Calculated properties

We ran r2SCAN+rVV10 on CsCoNpSe3 (cesium cobalt neptunium selenide) (space group Cmcm, no. 63) and found that its absolute value of the spin moment μS at the Co site (SOC included) is 1.99 Bohr magnetons and its absolute value of the spin moment μS at the Np site (SOC included) is 3.05 Bohr magnetons.

When YbPuGe2O7 (space group C2, no. 5) is calculated with DFT (r2SCAN), the absolute value of the spin moment μS at the Yb site (SOC included) is 0.57 Bohr magnetons and the absolute value of the spin moment μS at the Pu site (SOC included) is 3.95 Bohr magnetons.

When RbTl2NpF8 (rubidium thallium neptunium fluoride) (space group I-4m2, no. 119) is calculated with DFT (r2SCAN), the absolute value of the spin moment μS at the Np site (SOC included) is 1.70 Bohr magnetons and the net spin magnetisation including spin-orbit coupling is 1.88 μB per formula unit.

When Li2MnI4 (lithium manganese iodide) (space group I-42m, no. 121) is calculated with r2SCAN+U+rVV10, the absolute value of the spin moment μS at the Mn site (SOC included) is 4.51 Bohr magnetons.

When Li3HfV2Se6 (lithium hafnium vanadium selenide) (space group C2/m, no. 12) is calculated with DFT (r2SCAN), the absolute value of the spin moment μS at the V site (SOC included) is 2.13 Bohr magnetons.

When LiScNpS4 (lithium scandium neptunium sulfide) (space group Imma, no. 74) is calculated with DFT (r2SCAN), the absolute value of the spin moment μS at the Np site (SOC included) is 2.78 Bohr magnetons.

When Cs2CuHgF6 (cesium copper mercury fluoride) (space group I4/mmm, no. 139) is calculated with r2SCAN+U, the absolute value of the spin moment μS at the Cu site (SOC included) is 0.78 Bohr magnetons and the net spin magnetisation including spin-orbit coupling is 1.00 μB per formula unit.

When Zn2MnTaO6 (zinc manganese tantalum oxide) (space group P1, no. 1) is calculated with r2SCAN+U, the absolute value of the spin moment μS at the Mn site (SOC included) is 3.33 Bohr magnetons.

We ran DFT (r2SCAN) on Li4NpO5 (lithium neptunium oxide) (space group I4/m, no. 87) and found that its absolute value of the spin moment μS at the Np site (SOC included) is 0.89 Bohr magnetons.

We ran DFT (r2SCAN) on RhPd3Pt3 (space group R-3) and found that its absolute value of the spin moment μS at the Rh site (SOC included) is 1.14 Bohr magnetons, its absolute value of the spin moment μS at the Pd site (SOC included) is 0.33 Bohr magnetons, its absolute value of the spin moment μS at the Pt site (SOC included) is 0.37 Bohr magnetons and its net spin magnetisation including spin-orbit coupling is 3.13 μB per formula unit.

When CuPuSnS3 (copper plutonium tin sulfide) (space group P2_1/m, no. 11) is calculated with DFT (r2SCAN), the absolute value of the spin moment μS at the Pu site (SOC included) is 4.56 Bohr magnetons and the net spin magnetisation including spin-orbit coupling is 4.85 μB per formula unit.

When CsNpWO6 (cesium neptunium tungsten oxide) (space group Imma, no. 74) is calculated with DFT (r2SCAN), the absolute value of the spin moment μS at the Np site (SOC included) is 1.64 Bohr magnetons and the net spin magnetisation including spin-orbit coupling is 1.88 μB per formula unit.

We ran r2SCAN+rVV10 on CrNbTe5 (space group P21/m) and found that its absolute value of the spin moment μS at the Cr site (SOC included) is 3.09 Bohr magnetons.

We ran DFT (r2SCAN) on Mn6Co5Pt (space group Immm) and found that its absolute value of the spin moment μS at the Mn site (SOC included) is 3.19 Bohr magnetons, its absolute value of the spin moment μS at the Co site (SOC included) is 1.29 Bohr magnetons, its absolute value of the spin moment μS at the Pt site (SOC included) is 0.29 Bohr magnetons and its net spin magnetisation including spin-orbit coupling is 25.26 μB per formula unit.

We ran DFT (r2SCAN) on MgGeIrO6 (space group P-31c, no. 163) and found that its absolute value of the spin moment μS at the Ir site (SOC included) is 0.94 Bohr magnetons and its absolute value of the spin moment μS at the O site (SOC included) is 0.15 Bohr magnetons.

When the Mn-Cu-Au compound MnCu4Au5 (space group P4/mmm, no. 123) is calculated with DFT (r2SCAN), the absolute value of the spin moment μS at the Mn site (SOC included) is 4.17 Bohr magnetons and the net spin magnetisation including spin-orbit coupling is 4.35 μB per formula unit.

We ran DFT (r2SCAN) on the V-Fe-Rh-Pt compound VFeRhPt (space group Pmmm, no. 47) and found that its absolute value of the spin moment μS at the V site (SOC included) is 1.65 Bohr magnetons, its absolute value of the spin moment μS at the Fe site (SOC included) is 3.13 Bohr magnetons, its absolute value of the spin moment μS at the Rh site (SOC included) is 0.41 Bohr magnetons, its absolute value of the spin moment μS at the Pt site (SOC included) is 0.17 Bohr magnetons and its net spin magnetisation including spin-orbit coupling is 1.71 μB per formula unit.

When the Sc-Fe-Ir compound ScFeIr (space group Imma, no. 74) is calculated with DFT (r2SCAN), the absolute value of the spin moment μS at the Sc site (SOC included) is 0.28 Bohr magnetons, the absolute value of the spin moment μS at the Fe site (SOC included) is 2.80 Bohr magnetons, the absolute value of the spin moment μS at the Ir site (SOC included) is 0.33 Bohr magnetons and the net spin magnetisation including spin-orbit coupling is 2.57 μB per formula unit.

When Li2CoSn3O8 (space group R-3m) is calculated with r2SCAN+U, the absolute value of the spin moment μS at the Co site (SOC included) is 2.62 Bohr magnetons.

We ran r2SCAN+rVV10 on Zn3MnTe4 (zinc manganese telluride) (space group P-43m, no. 215) and found that its absolute value of the spin moment μS at the Mn site (SOC included) is 4.34 Bohr magnetons.

When the Fe-Pd-Pt compound FePd3Pt4 (space group I4/mmm, no. 139) is calculated with DFT (r2SCAN), the absolute value of the spin moment μS at the Fe site (SOC included) is 3.55 Bohr magnetons, the absolute value of the spin moment μS at the Pt site (SOC included) is 0.37 Bohr magnetons and the net spin magnetisation including spin-orbit coupling is 5.81 μB per formula unit.

We ran DFT (r2SCAN) on Ta4Cr2C3P3 (space group C2/c, no. 15) and found that its absolute value of the spin moment μS at the Cr site (SOC included) is 2.20 Bohr magnetons and its net spin magnetisation including spin-orbit coupling is 4.48 μB per formula unit.

We ran DFT (r2SCAN) on Hf2TiCo2Si3 (space group Cmcm) and found that its absolute value of the spin moment μS at the Ti site (SOC included) is 0.24 Bohr magnetons and its absolute value of the spin moment μS at the Co site (SOC included) is 0.69 Bohr magnetons.

When Cs2Na2NpS4 (cesium sodium neptunium sulfide) (space group C2/m, no. 12) is calculated with r2SCAN+rVV10, the absolute value of the spin moment μS at the Np site (SOC included) is 2.80 Bohr magnetons.

When CsAgMnTe2 (cesium silver manganese telluride) (space group Cmme, no. 67) is calculated with r2SCAN+rVV10, the absolute value of the spin moment μS at the Mn site (SOC included) is 4.27 Bohr magnetons.

We ran r2SCAN+U+rVV10 on Cd2MnI6 (space group P-31m) and found that its absolute value of the spin moment μS at the Mn site (SOC included) is 4.63 Bohr magnetons.

We ran r2SCAN+rVV10 on NiPaSn2S5 (space group Cmc21) and found that its absolute value of the spin moment μS at the Ni site (SOC included) is 0.76 Bohr magnetons.

We ran r2SCAN+U on Ba2Zn2Ga2Cr7Sn2O22 (space group P-3m1, no. 164) and found that its absolute value of the spin moment μS at the Cr site (SOC included) is 2.34 Bohr magnetons and its net spin magnetisation including spin-orbit coupling is 14.00 μB per formula unit.

We ran r2SCAN+U on Li4MnNb2WO12 (space group P1, no. 1) and found that its absolute value of the spin moment μS at the Mn site (SOC included) is 2.60 Bohr magnetons.

When KPt2F11 (potassium platinum fluoride) (space group Ibam, no. 72) is calculated with DFT (r2SCAN), the absolute value of the spin moment μS at the Pt site (SOC included) is 0.29 Bohr magnetons and the net spin magnetisation including spin-orbit coupling is 1.52 μB per formula unit.

When the Ta-W-Mn compound Ta6W5Mn (space group Immm, no. 71) is calculated with DFT (r2SCAN), the absolute value of the spin moment μS at the Mn site (SOC included) is 2.86 Bohr magnetons.

When CuMoTeO6 (space group P-42_1m, no. 113) is calculated with r2SCAN+rVV10, the absolute value of the spin moment μS at the Cu site (SOC included) is 0.70 Bohr magnetons and the net spin magnetisation including spin-orbit coupling is 1.00 μB per formula unit.